r2SCAN run on V2WRe in No. 225 finished: cell volume = 225.1 Å³, number of atoms in the cell = 16
r2SCAN run on Hf4CN3 in No. 47 finished: cell volume (Z = 1) = 94.55 Å³, volume per atom = 11.82 Å³
BEEF-vdW run on CoAl3 in No. 123 finished: cell volume = 56.45 Å³, number of formula units Z = 1, volume per atom = 14.11 Å³
r2SCAN+U run on A-site-ordered perovskite YCu3Fe4O12 finished: cell volume = 399.6 Å³, number of atoms in the cell = 40
r2SCAN+rVV10 run on Sc3NiAu2 in No. 123 finished: cell volume (6 atoms) = 107.6 Å³
r2SCAN+rVV10 run on Hg4CdTeSe4 in No. 119 finished: cell volume = 599.6 Å³, number of formula units Z = 2
PBE run on Cu3Au-type Pd3Sn finished: cell volume = 65.85 Å³, number of atoms in the cell = 4
r2SCAN run on KBe2BO3F2 in R-3c finished: cell volume (hexagonal axes, 54 atoms) = 626.6 Å³
revPBE run on Mg7Si4O14(OH)2 in No. 5 finished: cell volume (Z = 2) = 573.0 Å³
PBEsol run on Hf3W2 in No. 166 finished: cell volume (hexagonal axes, 15 atoms) = 282.0 Å³
r2SCAN run on Ta2Be2C3 in R-3m finished: cell volume (hexagonal axes, Z = 3) = 195.9 Å³
LDA run on MoF6 in P-31m finished: cell volume = 80.83 Å³, number of formula units Z = 1
PBE run on PtPdAu2 in P2/m finished: cell volume (4 atoms) = 66.46 Å³
PBEsol run on CaAuAs in No. 187 finished: cell volume (Z = 1) = 66.55 Å³, volume per atom = 22.18 Å³
r2SCAN run on Na2TeO4 in No. 60 finished: cell volume (Z = 4) = 363.4 Å³
HSE06 run on SrYLuF8 in C2/c finished: cell volume (Z = 4) = 580.9 Å³